CuAu-ordered InGaSb2 (space group P-4m2)
functional: LDA
unit-cell volume (4 atoms): 122.8 Å³

alpha-Cd3P2 (space group P42/nmc, no. 137)
functional: PBEsol
unit-cell volume (Z = 8): 929.7 Å³

ZrFe3Ge2 (space group P63/mmc)
functional: r2SCAN
unit-cell volume: 175.1 Å³
number of formula units Z: 2

cubic antiperovskite Sr3SiO (space group Pm-3m, no. 221)
functional: SevenNet-l3i5 (machine-learned potential)
unit-cell volume (Z = 1): 130.8 Å³

orthorhombic KAgSe2 (space group Pmmm, no. 47)
functional: r2SCAN
unit-cell volume: 117.8 Å³
number of atoms in the cell: 4
volume per atom: 29.46 Å³

tetragonal SiGeC2 (space group P-4m2, no. 115)
functional: GFN1-xTB (tight binding)
unit-cell volume: 47.07 Å³
number of atoms in the cell: 4

LiCuAl2S4 (space group I-4)
functional: r2SCAN
unit-cell volume (Z = 2): 303.1 Å³

MgZrAg (space group P4/nmm)
functional: r2SCAN
unit-cell volume (6 atoms): 122.3 Å³